Calculated properties

formula & symmetry & case & measured & method & remark & result \\
\hline
hexagonal CaAl$_{2}$P$_{2}$ & #194 & - & - & HSE06 & - & ion-clamped dielectric constant 8.79; optical index n 2.97; birefringence Δn 0.065; below-bandgap Fresnel reflectance 0.246; electronic polarizability volume 18.4 Å³ per formula unit \\
tetragonal Al$_{3}$B$_{2}$Sb$_{5}$ & #119 & (001) biaxial strain, ε = -1.5% & - & PET-MAD-S 1.6+D3(BJ) (machine-learned potential) & - & average volume per atom 23.8 Å³ per atom \\
orthorhombic CoAl$_{3}$ (100) & #62 & terminated by Al over Co & - & r2SCAN & - & specific surface energy 1.71 J/m^2 \\
La2MgZrO6 & P21/c & - & - & r2SCAN & - & mean net atomic charge of La from Bader analysis 2.13 e; mean net atomic charge of Mg from Bader analysis 1.76 e; mean net atomic charge of Zr from Bader analysis 2.59 e; mean net atomic charge of O from Bader analysis -1.44 e \\
CaPd2Zn & R-3m & - & - & r2SCAN & - & mean net atomic charge of Ca from Bader analysis 1.41 e; mean net atomic charge of Pd from Bader analysis -0.80 e; mean net atomic charge of Zn from Bader analysis 0.19 e \\
orthorhombic YSc$_{3}$ & #63 & - & - & r2SCAN & - & E$_{f}$ 0.04 eV atom⁻¹ \\
monoclinic NiMnS$_{4}$ & #12 & at a temperature of 300 K & - & r²SCAN+rVV10 & metallic, and in good metals electrons carry most of the heat; the lattice part leaves out scattering by electrons, so may be too high & κ$_{lat}$ (a axis) 12 W/m·K; LTC along the b-axis 61 W/m·K; lattice thermal conductivity along [001] 46 W/m·K \\
monoclinic Tl$_{2}$BiAsTe$_{4}$ & #10 & - & - & HSE06 & - & theoretical band gap E$_{g}$ 0.32 eV \\
KAg5Cl8 & P-1 & - & - & r²SCAN+rVV10 & - & conduction-band density-of-states effective mass 4.9 m_0; conduction-band effective DOS at 300 K 2.7e+20 cm⁻³; energy offset of the next same-spin conduction band 3.08 eV; hole effective mass m$_{h}$* 2.4 m_0; DOS effective mass m*$_{DOS}$ (holes) 7.0 m_0; valence band effective density of states N$_{v}$ at 300 K 4.7e+20 cm⁻³ \\
trigonal LiAgNpBr$_{6}$ & #163 & - & - & r²SCAN+U & - & on-site magnetic moment m_Np 3.00 μB; on-site magnetic moment m_Br -0.03 μB \\
monoclinic MnTi$_{2}$S$_{6}$ & #12 & - & - & r2SCAN & - & theoretical band gap E$_{g}$ 0.29 eV \\
orthorhombic Rb$_{2}$AgNbS$_{4}$ & #70 & N substitutional on S ($\mathrm{N_{S}}$) & - & r²SCAN+rVV10 with HSE06 band edges & further charges may be stable & acceptor ionization energy (0/1-) 1.31 eV; E$_{c}$ − ε(0/1-) 1.82 eV \\
D03 triiron silicide & - & +1.2% uniaxial deformation along [001] & unstrained Fe3Si (D0_3, Fm-3m): saturation moment per atom = 1.27 μB (6.5 K, bulk, prepared at 800 C) & PBEsol & - & net magnetization 1.19 μB/atom \\
Ag$_2$Ge$_2$Nd & I4/mmm & - & - & r2SCAN & - & mean on-site force constant Φ$_{ii}$ of Nd 77 N/m; mean on-site force constant Φ$_{ii}$ of Ag 75 N/m; mean on-site force constant Φ$_{ii}$ of Ge 125 N/m \\
monoclinic FeSbSe & #14 & electrons & - & r²SCAN + SOC & The undoped crystal's own electrons and holes change the coefficient by 10 μV/K or more up to 10¹⁹ per cm³ at 600 K and up to 10²⁰ at 900 K, and the second set's often at heavier doping and lower temperature too. Those values hang on the gap, and on giving electrons and holes the same relaxation time. r2SCAN usually makes a gap too narrow & thermopower at 300 K for a doping level of 1e+18 cm⁻³ -734 μV/K; thermopower at 300 K for a doping level of 1e+19 cm⁻³ -535 μV/K; thermopower at 300 K for a doping level of 1e+20 cm⁻³ -338 μV/K; thermopower at 300 K for a doping level of 1e+21 cm⁻³ -149 μV/K \\
orthorhombic Sr$_{2}$ZrO$_{4}$ & #55 & N substitutional on O ($\mathrm{N_{O}}$), 4g site at (0.21, 0.05, 0) & - & HSE06 & - & ε(3+/2+) − E$_{v}$ 0.96 eV; E$_{c}$ − ε(3+/2+) 4.15 eV; ε(2+/0) − E$_{v}$ 1.66 eV; E$_{c}$ − ε(2+/0) 3.46 eV; acceptor ionization energy (0/1-) 2.00 eV; E$_{c}$ − ε(0/1-) 3.11 eV \\
orthorhombic Cs$_{3}$Bi$_{4}$ & #71 & - & - & r²SCAN+rVV10 & - & theoretical density 5.90 g/cm³; cohesive energy E$_{c}$ 2.22 eV atom⁻¹; DOS at the Fermi level 0.35 per eV per atom \\
orthorhombic Y$_{2}$Ru$_{2}$Zn & #71 & - & - & r2SCAN & - & Y 4d electron count per atom (filled states) 2.0; occupied Y 4d band center relative to the Fermi level -2.17 eV; Ru 4d electron count per atom (filled states) 7.6; occupied Ru 4d band center relative to the Fermi level -2.11 eV; Zn 3d electron count per atom (filled states) 9.9; occupied Zn 3d band center relative to the Fermi level -7.13 eV \\
hexagonal Ca$_{3}$AuSn$_{3}$Ge$_{2}$ & #189 & - & - & r2SCAN & - & ω$_{p}$ 4.52 eV; square root of the mean-square Fermi velocity 7.21 ×10⁵ m/s; ρ$_{0λ}$ product 18.4 ×10⁻¹⁶ Ω m²; smallest principal plasma frequency 4.07 eV; maximum Drude plasma frequency 4.73 eV; ρ$_{0λ}$ along the best axis 17.2 ×10⁻¹⁶ Ω m² \\
monoclinic Ni$_{3}$In$_{4}$ & #12 & - & - & r2SCAN & - & ε$_{1}$ at 633 nm -4.7; ε$_{2}$ at 633 nm 15 \\
orthorhombic ZrSnO$_{4}$ & #65 & - & - & r2SCAN & - & theoretical density 6.037 g/cm³; average distance from each atom to its closest neighbor 2.077 Å; cell parameter a 6.804 Å; lattice parameter b 6.872 Å; unit-cell parameter c 3.223 Å; smallest separation between any tin atom and another atom 2.066 Å \\
tetragonal Sr$_{3}$RhTi$_{2}$O$_{9}$ & #123 & - & - & r2SCAN & - & Rh 4d electron count per atom (filled states) 6.9; occupied Rh 4d band center relative to the Fermi level -4.04 eV; Ti 3d electron count per atom (filled states) 2.0; occupied Ti 3d band center relative to the Fermi level -4.26 eV; O 2p electron count per atom (filled states) 5.0; occupied O 2p band center relative to the Fermi level -3.33 eV \\
orthorhombic TlCuZrS$_{3}$ & #63 & - & - & r2SCAN & - & ion-clamped dielectric constant 9.35; ionic part of the relative permittivity 32.5; optical index n 3.06; birefringence Δn 0.468; below-bandgap Fresnel reflectance 0.257; electronic polarizability volume 22.9 Å³ per formula unit \\
monoclinic CaSnS$_{2}$ & #11 & electrons & - & r²SCAN + SOC & The undoped crystal's own electrons and holes change the coefficient by 10 μV/K or more up to 10¹⁸ per cm³ at 900 K, and the second set's often at heavier doping and lower temperature too. Those values hang on the gap, and on giving electrons and holes the same relaxation time. r2SCAN usually makes a gap too narrow. HSE06 gives these bands a gap of 0.81 eV & thermopower at 600 K for a doping level of 1e+18 cm⁻³ -414 μV/K; thermopower at 600 K for a doping level of 1e+19 cm⁻³ -229 μV/K; thermopower at 600 K for a doping level of 1e+20 cm⁻³ -91 μV/K \\
orthorhombic LuMn$_{2}$O$_{5}$ & #55 & - & - & HSE06 & - & theoretical band gap E$_{g}$ 3.04 eV \\
rhombohedral MgCd$_{2}$Zn$_{4}$Te$_{7}$ & #160 & under an applied pressure of 4 GPa & - & PBEsol & - & electron band mass 0.10 m_0 \\
A-type praseodymium sesquioxide & #164 & at a temperature of 300 K & - & r2SCAN & - & κ$_{lat}$ (a axis) 5.2 W/m·K; LTC along the b-axis 5.2 W/m·K; lattice thermal conductivity along [001] 5.0 W/m·K \\
orthorhombic RhVO$_{4}$ (rhodium orthovanadate) & #63 & - & - & HSE06 & - & theoretical band gap E$_{g}$ 2.13 eV \\
monoclinic ordered LiGaSTe$_{0.5}$Se$_{0.5}$ & #5 & - & - & r2SCAN & - & E$_{f}$ -1.03 eV atom⁻¹ \\
Mg2Rh2Ga & P4/mbm & - & - & r2SCAN & - & absorptive part of the interband relative permittivity at 0.5 eV 8.4; absorptive part of the interband relative permittivity at 0.75 eV 7.4; absorptive part of the interband relative permittivity at 1 eV 8.3; absorptive part of the interband relative permittivity at 1.25 eV 14; absorptive part of the interband relative permittivity at 1.5 eV 27; absorptive part of the interband relative permittivity at 2 eV 13 \\
orthorhombic Nb$_{6}$Mo$_{5}$Si & #71 & - & - & r2SCAN & - & 4d-projected local density of states at the Fermi level per eV per niobium atom 0.46; 4d-projected local density of states at the Fermi level per eV per molybdenum atom 0.48; 3p-projected local density of states at the Fermi level per eV per silicon atom 0.24 \\
trigonal SrNb$_{2}$S$_{6}$ & #162 & - & - & PBEsol & - & electron band mass 0.73 m_0 \\